Computed values

At the r2SCAN level, LiBa2Zr(PO4)3 [P63] shows an E_form of -3.01 eV/atom.

At the r2SCAN level, Ag3 Br1 F5 [C2/m, monoclinic] shows an E_form of -1.11 eV/atom.

According to PET-MAD-S 1.6 (machine-learned potential), Ir2 Nb1 Ru1 [P4/mmm, tetragonal] has an E_form of -0.55 eV/atom.

According to r2SCAN+U+rVV10, Ni(O2)Cl [P-1] has an E_form of -0.54 eV/atom.

According to r2SCAN, Ge1 Pd2 Tm1 [Pnma, orthorhombic] has an E_form of -0.95 eV/atom.

At the r2SCAN level, Ca3 Co1 Ga3 Ge2 [P-62m, hexagonal] shows an E_form of -0.47 eV/atom.

According to PBEsol, barium orthoplumbate (Ba2PbO4) [Pbam, orthorhombic] has an E_form of -2.02 eV/atom.

According to HSE06, B1 Cr3 O6 [Pnma, orthorhombic] has an E_form of -2.39 eV/atom.

According to HSE06, Al4 As3 Ga1 Sb2 [R3m, rhombohedral] (remark: doubtful: it includes the strain energy of another functional's geometry) has an E_form of -0.44 eV/atom.

According to r2SCAN, N4 Nd1 Pm2 Pr1 [P2/m, monoclinic] has an E_form of -1.60 eV/atom.

At the r2SCAN level, AgInCr2O8·2H2O [P-1, triclinic] shows an E_form of -1.43 eV/atom.

According to vdW-DF3-opt1, Ga1 I1 Se1 [C2/m, monoclinic] has an E_form of -0.66 eV/atom.

According to r2SCAN+rVV10, Br1 F6 Pu1 [C2/m, monoclinic] has an E_form of -2.63 eV/atom.

At the r2SCAN level, B2 Ba1 Rh2 [I4/mmm, tetragonal] shows an E_form of -0.58 eV/atom.

According to r2SCAN+rVV10, La5Ge2Te2 [Cmce] has an E_form of -1.30 eV/atom.

At the vdW-DF-C09 level, Cu1 Pb1 S3 [P21/m, monoclinic] (remark: doubtful: it includes the strain energy of another functional's geometry) shows an E_form of -0.17 eV/atom.

At the r2SCAN+U level, Ba1 Mn1 O6 Ru1 [P312, trigonal] shows an E_form of -1.88 eV/atom.

At the r2SCAN+U level, ZrVO4 [I41/a] shows an E_form of -3.12 eV/atom.

According to r2SCAN, Al1 Co1 Ti1 [P-62m, hexagonal] has an E_form of -0.48 eV/atom.

At the r2SCAN level, B1 Er1 Ni4 [P6/mmm, hexagonal] shows an E_form of -0.50 eV/atom.

According to r2SCAN+rVV10, As1 Ga5 In3 N7 [P3m1, trigonal] has an E_form of -0.30 eV/atom.

At the r2SCAN+rVV10, corrected for spin-orbit coupling level, ThOS [P4/nmm] shows an E_form of -3.41 eV/atom.

At the OFR2 level, Ni1 Os1 Pt1 Rh1 [Pmmm, orthorhombic] (remark: doubtful: it includes the strain energy of another functional's geometry) shows an E_form of 0.15 eV/atom.

At the r2SCANh level, Ca6GeO8 [Fm-3m] shows an E_form of -2.96 eV/atom.

According to LDA, SnGeSe4 [C2/m] has an E_form of -0.23 eV/atom.

According to r2SCAN, Cm2B4O9 [P-1, triclinic] has an E_form of -3.00 eV/atom.

According to r2SCAN+rVV10, Br6 K1 Na2 Pu1 [R3, rhombohedral] has an E_form of -1.87 eV/atom.

According to r2SCAN, Ga1 Na1 O4 Si1 [I-4, tetragonal] has an E_form of -2.52 eV/atom.

According to r2SCAN+rVV10, In1 Ta3 [Pm-3n, cubic] has an E_form of 0.06 eV/atom.

According to r2SCAN+U, Ag3 F7 Fe1 [Cm, monoclinic] has an E_form of -1.74 eV/atom.

According to r2SCAN, GdBCO (gadolinium barium copper oxide) has an E_form of -2.03 eV/atom.

In experiments on VB (Cmcm), the formation enthalpy is -138.49 kJ/mol (298 K). At the r2SCAN level, VB [Pnma] shows an E_form of -0.90 eV/atom.